Task: estimate the HSE06 result for interstitial K in HfO2 in Pca21 (remark: further charges may be stable).
Answer: 0–0 transition energy for hole capture starting from charge state 0 4.77 eV, relaxation energy E_rel (hole capture, initial charge 0) 1.31 eV, average phonon energy ⟨ħω⟩ for hole trapping at a defect of charge 0 57 meV, lower-bound estimate of the Huang–Rhys parameter S for hole trapping in charge state 0 23.1, classical barrier for nonradiative hole capture in charge state 0 2.28 eV and emission maximum assuming radiative hole capture by a center of charge 0 3.46 eV

Q: What does HSE06 give for a palladium interstitial in t-O2Zr (remark: further charges may be stable)?
A: The 0–0 transition energy for hole capture starting from charge state +1 is 2.96 eV, the average phonon energy ⟨ħω⟩ for hole trapping at a defect of charge +1 is 54 meV and the spectral width of the emission at room temperature (h⁺ capture, initial q = +1) is 0.75 eV.

Task: estimate the r2SCAN with HSE06 band edges result for a hydrogen interstitial in rhombohedral CsF6Sb in R-3, rhombohedral (remark: further charges may be stable).
Answer: 0–0 transition energy for hole capture starting from charge state 0 5.56 eV, relaxation energy E_rel (hole capture, initial charge 0) 2.39 eV, average phonon energy ⟨ħω⟩ for hole trapping at a defect of charge 0 53 meV, classical barrier for nonradiative hole capture in charge state 0 1.05 eV, emission maximum assuming radiative hole capture by a center of charge 0 3.17 eV and spectral width of the emission at room temperature (h⁺ capture, initial q = 0) 0.95 eV

Task: estimate the r2SCAN with HSE06 band edges result for interstitial F in RbHfF5 in Cmce.
Answer: ZPL energy for electron capture by the 0 charge state 6.39 eV, Franck–Condon relaxation energy on electron trapping by the 0 charge state 2.53 eV, emission maximum assuming radiative electron capture by a center of charge 0 3.87 eV and PL band width W(300 K) for electron capture by the 0 state 1.00 eV

Q: What does r2SCAN with HSE06 band edges give for a substitutional niobium impurity at the zirconium site in orthorhombic F6SrZr in Cmme, orthorhombic?
A: The 0–0 transition energy for hole capture starting from charge state 0 is 5.49 eV, the relaxation energy E_rel (hole capture, initial charge 0) is 1.44 eV, the average phonon energy ⟨ħω⟩ for hole trapping at a defect of charge 0 is 62 meV, the lower-bound estimate of the Huang–Rhys parameter S for hole trapping in charge state 0 is 23.1 and the emission maximum assuming radiative hole capture by a center of charge 0 is 4.06 eV.

Task: estimate the r2SCAN with HSE06 band edges result for a tantalum-on-zinc antisite in triclinic FO3TaZn in P-1, triclinic (remark: further charges may be stable).
Answer: 0–0 transition energy for hole capture starting from charge state +1 4.19 eV, relaxation energy E_rel (hole capture, initial charge +1) 1.78 eV, average phonon energy ⟨ħω⟩ for hole trapping at a defect of charge +1 46 meV, emission maximum assuming radiative hole capture by a center of charge +1 2.42 eV and spectral width of the emission at room temperature (h⁺ capture, initial q = +1) 0.80 eV

Q: What does r2SCAN with HSE06 band edges give for a zinc-site vacancy in tetragonal Ga2Se4Zn in P-42m, tetragonal?
A: The ZPL energy for electron capture by the -1 charge state is 0.74 eV, the Franck–Condon relaxation energy on electron trapping by the -1 charge state is 0.51 eV, the mean phonon energy Eph for capture of an electron by the -1 charge state is 21 meV, the lower-bound Huang-Rhys factor for capture of an electron by the defect with charge -1 is 24.1 and the configuration-coordinate crossing-point barrier for electron capture by the -1 charge state is 0.03 eV.

Task: estimate the r2SCAN with HSE06 band edges result for a calcium interstitial in K2NiF4-type Ca2O4Si (remark: further charges may be stable).
Answer: 0–0 transition energy for hole capture starting from charge state +1 5.16 eV, average phonon energy ⟨ħω⟩ for hole trapping at a defect of charge +1 62 meV and emission maximum assuming radiative hole capture by a center of charge +1 3.82 eV

Task: estimate the r2SCAN with HSE06 band edges result for an oxygen-site vacancy in monoclinic K6O7Si2 in P21/c, monoclinic (on the 4e position, fractional coordinates 0.43, 0.66, 0.63) (remark: further charges may be stable).
Answer: 0–0 transition energy for hole capture starting from charge state 0 2.74 eV, relaxation energy E_rel (hole capture, initial charge 0) 1.19 eV, average phonon energy ⟨ħω⟩ for hole trapping at a defect of charge 0 69 meV, lower-bound estimate of the Huang–Rhys parameter S for hole trapping in charge state 0 17.4, classical barrier for nonradiative hole capture in charge state 0 0.51 eV and emission maximum assuming radiative hole capture by a center of charge 0 1.56 eV

Task: estimate the r2SCAN with HSE06 band edges result for a zinc-site vacancy in triclinic AgGaS5Zn3 in P1, triclinic (Wyckoff position 1a (0.01, 0.79, 0.41)) (remark: further charges may be stable).
Answer: ZPL energy for electron capture by the -1 charge state 1.82 eV, Franck–Condon relaxation energy on electron trapping by the -1 charge state 0.28 eV, mean phonon energy Eph for capture of an electron by the -1 charge state 30 meV, lower-bound Huang-Rhys factor for capture of an electron by the defect with charge -1 9.2, configuration-coordinate crossing-point barrier for electron capture by the -1 charge state 2.17 eV and emission maximum assuming radiative electron capture by a center of charge -1 1.55 eV

Task: estimate the r2SCAN with HSE06 band edges result for a hydrogen interstitial in orthorhombic Cs4H10Mg3 in Cmce, orthorhombic.
Answer: 0–0 transition energy for hole capture starting from charge state -1 2.52 eV, relaxation energy E_rel (hole capture, initial charge -1) 1.49 eV, emission maximum assuming radiative hole capture by a center of charge -1 1.03 eV and spectral width of the emission at room temperature (h⁺ capture, initial q = -1) 0.72 eV

Q: What does r2SCAN with HSE06 band edges give for an oxygen interstitial in monoclinic LiMoO4Rb in Cc, monoclinic?
A: The 0–0 transition energy for hole capture starting from charge state -1 is 3.79 eV.

Task: estimate the r2SCAN+rVV10 with HSE06 band edges result for a substitutional fluorine impurity at the tellurium site in orthorhombic Rb2Te3 in Pnma, orthorhombic (Wyckoff 4c, x = 0.24, y = 0.25, z = 0.78).
Answer: ZPL energy for electron capture by the 0 charge state 0.72 eV, Franck–Condon relaxation energy on electron trapping by the 0 charge state 0.35 eV, mean phonon energy Eph for capture of an electron by the 0 charge state 12 meV, lower-bound Huang-Rhys factor for capture of an electron by the defect with charge 0 29.4, configuration-coordinate crossing-point barrier for electron capture by the 0 charge state 0.10 eV and emission maximum assuming radiative electron capture by a center of charge 0 0.37 eV

Task: estimate the r2SCAN+rVV10 with HSE06 band edges result for a substitutional chromium impurity at the magnesium site in cubic HgMg3Se4 in P-43m, cubic.
Answer: ZPL energy for electron capture by the +1 charge state 1.19 eV, Franck–Condon relaxation energy on electron trapping by the +1 charge state 0.38 eV, mean phonon energy Eph for capture of an electron by the +1 charge state 24 meV, lower-bound Huang-Rhys factor for capture of an electron by the defect with charge +1 15.8, configuration-coordinate crossing-point barrier for electron capture by the +1 charge state 0.43 eV and emission maximum assuming radiative electron capture by a center of charge +1 0.81 eV

Task: estimate the r2SCAN with HSE06 band edges result for a substitutional fluorine impurity at the oxygen site in triclinic Al2BaO14P4 in P-1, triclinic (crystallographic site 2i, (x, y, z) = (0.23, 0.64, 0.98)).
Answer: ZPL energy for electron capture by the 0 charge state 3.78 eV, Franck–Condon relaxation energy on electron trapping by the 0 charge state 2.10 eV, mean phonon energy Eph for capture of an electron by the 0 charge state 84 meV, configuration-coordinate crossing-point barrier for electron capture by the 0 charge state 0.34 eV, emission maximum assuming radiative electron capture by a center of charge 0 1.68 eV and PL band width W(300 K) for electron capture by the 0 state 1.03 eV

Q: What does r2SCAN with HSE06 band edges give for a fluorine-on-oxygen antisite in monoclinic FLuO3Se in P21/m, monoclinic (on the 2e position, fractional coordinates 0.08, 0.25, 0.47)?
A: The ZPL energy for electron capture by the +1 charge state is 3.17 eV, the Franck–Condon relaxation energy on electron trapping by the +1 charge state is 2.12 eV, the mean phonon energy Eph for capture of an electron by the +1 charge state is 59 meV, the lower-bound Huang-Rhys factor for capture of an electron by the defect with charge +1 is 36.1, the configuration-coordinate crossing-point barrier for electron capture by the +1 charge state is 0.13 eV and the emission maximum assuming radiative electron capture by a center of charge +1 is 1.05 eV.

Task: estimate the r2SCAN with HSE06 band edges result for a substitutional lithium impurity at the zinc site in orthorhombic AlNOZn in Pmc21, orthorhombic (remark: further charges may be stable).
Answer: ZPL energy for electron capture by the 0 charge state 2.17 eV, Franck–Condon relaxation energy on electron trapping by the 0 charge state 0.85 eV, mean phonon energy Eph for capture of an electron by the 0 charge state 67 meV, lower-bound Huang-Rhys factor for capture of an electron by the defect with charge 0 12.7, configuration-coordinate crossing-point barrier for electron capture by the 0 charge state 0.51 eV and emission maximum assuming radiative electron capture by a center of charge 0 1.32 eV

Q: What does r2SCAN+rVV10 with HSE06 band edges give for a substitutional nickel impurity at the magnesium site in trigonal CdMgTe2 in P3m1, trigonal?
A: The 0–0 transition energy for hole capture starting from charge state -1 is 1.48 eV, the relaxation energy E_rel (hole capture, initial charge -1) is 0.17 eV, the average phonon energy ⟨ħω⟩ for hole trapping at a defect of charge -1 is 20 meV, the lower-bound estimate of the Huang–Rhys parameter S for hole trapping in charge state -1 is 8.7, the classical barrier for nonradiative hole capture in charge state -1 is 2.47 eV and the emission maximum assuming radiative hole capture by a center of charge -1 is 1.31 eV.

Task: estimate the r2SCAN with HSE06 band edges result for an oxygen interstitial in antifluorite Li2O.
Answer: 0–0 transition energy for hole capture starting from charge state -1 3.37 eV and relaxation energy E_rel (hole capture, initial charge -1) 2.52 eV

Q: What does r2SCAN with HSE06 band edges give for Ho on Ca's site in Sr6CaHf(BO3)6 in R-3?
A: The 0–0 transition energy for hole capture starting from charge state 0 is 5.14 eV, the relaxation energy E_rel (hole capture, initial charge 0) is 1.35 eV, the average phonon energy ⟨ħω⟩ for hole trapping at a defect of charge 0 is 78 meV, the lower-bound estimate of the Huang–Rhys parameter S for hole trapping in charge state 0 is 17.2, the classical barrier for nonradiative hole capture in charge state 0 is 2.66 eV and the emission maximum assuming radiative hole capture by a center of charge 0 is 3.79 eV.

Q: What does r2SCAN+rVV10 with HSE06 band edges give for a selenium-site vacancy in tetragonal CaGa2Se4 in I422, tetragonal (remark: further charges may be stable)?
A: The ZPL energy for electron capture by the +2 charge state is 1.60 eV, the Franck–Condon relaxation energy on electron trapping by the +2 charge state is 1.18 eV, the mean phonon energy Eph for capture of an electron by the +2 charge state is 7 meV, the lower-bound Huang-Rhys factor for capture of an electron by the defect with charge +2 is 158.4 and the configuration-coordinate crossing-point barrier for electron capture by the +2 charge state is 0.04 eV.

Q: What does r2SCAN with HSE06 band edges give for a phosphorus-on-oxygen antisite in tetragonal LaOPZn in P4/nmm, tetragonal?
A: The ZPL energy for electron capture by the 0 charge state is 0.75 eV, the Franck–Condon relaxation energy on electron trapping by the 0 charge state is 0.47 eV, the mean phonon energy Eph for capture of an electron by the 0 charge state is 41 meV, the lower-bound Huang-Rhys factor for capture of an electron by the defect with charge 0 is 11.6 and the configuration-coordinate crossing-point barrier for electron capture by the 0 charge state is 0.04 eV.

Q: What does r2SCAN+rVV10 with HSE06 band edges give for a selenium-site vacancy in orthorhombic CuGaLa2Se5 in Cmc21, orthorhombic (Wyckoff position 4a (0, 0.31, 0.34))?
A: The ZPL energy for electron capture by the +1 charge state is 0.83 eV, the Franck–Condon relaxation energy on electron trapping by the +1 charge state is 0.69 eV, the mean phonon energy Eph for capture of an electron by the +1 charge state is 16 meV, the lower-bound Huang-Rhys factor for capture of an electron by the defect with charge +1 is 43.9 and the configuration-coordinate crossing-point barrier for electron capture by the +1 charge state is 0.01 eV.

Task: estimate the r2SCAN with HSE06 band edges result for interstitial B in LaB3O6 in C2/c (remark: further charges may be stable).
Answer: 0–0 transition energy for hole capture starting from charge state -2 5.87 eV, relaxation energy E_rel (hole capture, initial charge -2) 1.23 eV, average phonon energy ⟨ħω⟩ for hole trapping at a defect of charge -2 79 meV, lower-bound estimate of the Huang–Rhys parameter S for hole trapping in charge state -2 15.6, classical barrier for nonradiative hole capture in charge state -2 4.39 eV and emission maximum assuming radiative hole capture by a center of charge -2 4.64 eV

Task: estimate the r2SCAN with HSE06 band edges result for Li on Sr's site in Sr2LaGaO5 in Fmmm (site 8g at 0.17 0 0).
Answer: ZPL energy for electron capture by the 0 charge state 4.12 eV, Franck–Condon relaxation energy on electron trapping by the 0 charge state 1.14 eV, mean phonon energy Eph for capture of an electron by the 0 charge state 41 meV, lower-bound Huang-Rhys factor for capture of an electron by the defect with charge 0 27.9, configuration-coordinate crossing-point barrier for electron capture by the 0 charge state 1.94 eV and emission maximum assuming radiative electron capture by a center of charge 0 2.98 eV

Q: What does r2SCAN with HSE06 band edges give for a nitrogen interstitial in β-BLi3N2?
A: The ZPL energy for electron capture by the 0 charge state is 2.42 eV, the Franck–Condon relaxation energy on electron trapping by the 0 charge state is 1.45 eV, the mean phonon energy Eph for capture of an electron by the 0 charge state is 99 meV, the configuration-coordinate crossing-point barrier for electron capture by the 0 charge state is 0.16 eV, the emission maximum assuming radiative electron capture by a center of charge 0 is 0.97 eV and the PL band width W(300 K) for electron capture by the 0 state is 0.91 eV.

Task: estimate the r2SCAN with HSE06 band edges result for an oxygen-on-arsenic antisite in tetragonal AsOYZn in P4/nmm, tetragonal.
Answer: 0–0 transition energy for hole capture starting from charge state 0 1.15 eV and relaxation energy E_rel (hole capture, initial charge 0) 0.93 eV

Task: estimate the r2SCAN with HSE06 band edges result for a substitutional aluminum impurity at the silicon site in monoclinic Ba2O7Si2Zn in C2/c, monoclinic (remark: further charges may be stable).
Answer: ZPL energy for electron capture by the 0 charge state 4.32 eV, Franck–Condon relaxation energy on electron trapping by the 0 charge state 1.12 eV, mean phonon energy Eph for capture of an electron by the 0 charge state 56 meV, lower-bound Huang-Rhys factor for capture of an electron by the defect with charge 0 20.0, configuration-coordinate crossing-point barrier for electron capture by the 0 charge state 2.29 eV and emission maximum assuming radiative electron capture by a center of charge 0 3.20 eV

Q: What does r2SCAN with HSE06 band edges give for a substitutional carbon impurity at the silicon site in orthorhombic N2OSi2 in Cmc21, orthorhombic?
A: The 0–0 transition energy for hole capture starting from charge state -2 is 5.11 eV, the relaxation energy E_rel (hole capture, initial charge -2) is 2.08 eV, the average phonon energy ⟨ħω⟩ for hole trapping at a defect of charge -2 is 84 meV, the lower-bound estimate of the Huang–Rhys parameter S for hole trapping in charge state -2 is 24.8, the classical barrier for nonradiative hole capture in charge state -2 is 1.11 eV and the emission maximum assuming radiative hole capture by a center of charge -2 is 3.03 eV.

Q: What does r2SCAN+rVV10 with HSE06 band edges give for a bromine-site vacancy in orthorhombic BaBr6Th in Pmma, orthorhombic (Wyck. 2f, x/a = 0.25, y/b = 0.5, z/c = 0.04) (remark: further charges may be stable)?
A: The 0–0 transition energy for hole capture starting from charge state 0 is 3.22 eV, the relaxation energy E_rel (hole capture, initial charge 0) is 0.58 eV, the average phonon energy ⟨ħω⟩ for hole trapping at a defect of charge 0 is 18 meV, the lower-bound estimate of the Huang–Rhys parameter S for hole trapping in charge state 0 is 32.6, the classical barrier for nonradiative hole capture in charge state 0 is 3.02 eV and the emission maximum assuming radiative hole capture by a center of charge 0 is 2.65 eV.

Q: What does r2SCAN+rVV10 with HSE06 band edges give for a hydrogen interstitial in hexagonal Rb2S2 in P-62m, hexagonal?
A: The ZPL energy for electron capture by the 0 charge state is 1.34 eV, the Franck–Condon relaxation energy on electron trapping by the 0 charge state is 0.79 eV, the mean phonon energy Eph for capture of an electron by the 0 charge state is 28 meV, the lower-bound Huang-Rhys factor for capture of an electron by the defect with charge 0 is 28.2, the configuration-coordinate crossing-point barrier for electron capture by the 0 charge state is 0.10 eV and the emission maximum assuming radiative electron capture by a center of charge 0 is 0.55 eV.

Q: What does r2SCAN with HSE06 band edges give for a substitutional titanium impurity at the aluminum site in monoclinic Al2O7Si2 in C2/m, monoclinic (remark: The perfect crystal gains by a distortion that a defect or a carrier set off in another calculation, so it is probably unstable at 0 K, and these numbers are for the undistorted form; Its formation energy is below zero at every Fermi level, so either the crystal takes up this defect in bulk, or a competing phase that would limit it isn't listed)?
A: The ZPL energy for electron capture by the +1 charge state is 4.12 eV, the Franck–Condon relaxation energy on electron trapping by the +1 charge state is 1.93 eV, the mean phonon energy Eph for capture of an electron by the +1 charge state is 69 meV, the configuration-coordinate crossing-point barrier for electron capture by the +1 charge state is 0.62 eV, the emission maximum assuming radiative electron capture by a center of charge +1 is 2.18 eV and the PL band width W(300 K) for electron capture by the +1 state is 0.92 eV.